Calculated properties

formula & space group & method & result \\
\hline
MgRh4Ir & C2/m & DFT (r2SCAN) & Rh 4d partial density of states at the Fermi level per eV per Rh atom 1.59; Ir 5d partial density of states at the Fermi level per eV per Ir atom 1.05 \\
YbPd(CO3)2 & P-1 & DFT (r2SCAN) & Yb 5d partial density of states at the Fermi level per eV per Yb atom 0.026; Yb 4f partial density of states at the Fermi level per eV per Yb atom 2.93; Pd 4d partial density of states at the Fermi level per eV per Pd atom 1.18; C 2p partial density of states at the Fermi level per eV per C atom 0.019; O 2p partial density of states at the Fermi level per eV per O atom 0.12 \\
PtPd$_{2}$Te$_{6}$ & C2/m & r2SCAN+rVV10 & Pd 4d partial density of states at the Fermi level per eV per Pd atom 0.24; Pt 5d partial density of states at the Fermi level per eV per Pt atom 0.14; Te 5s partial density of states at the Fermi level per eV per Te atom 0.012; Te 5p partial density of states at the Fermi level per eV per Te atom 0.41 \\
PtThH & P2$_{1}$/m & DFT (r2SCAN) & Th 6d partial density of states at the Fermi level per eV per Th atom 0.58; Th 5f partial density of states at the Fermi level per eV per Th atom 0.23; Pt 5d partial density of states at the Fermi level per eV per Pt atom 0.12; H 1s partial density of states at the Fermi level per eV per H atom 0.033 \\